Compound & Symmetry & Method & Refractive index (589 nm, 18° from c) & Refractive index n along [010] at λ = 589 nm & Index of refraction at 589 nm along a principal axis tilted 14° from a \\
\hline
CdC$_{4}$N$_{2}$H$_{4}$Cl$_{2}$ & C2/m, #12 & r²SCAN+rVV10 shifted to the HSE06 gap & 1.70 & 1.86 & 1.97 \\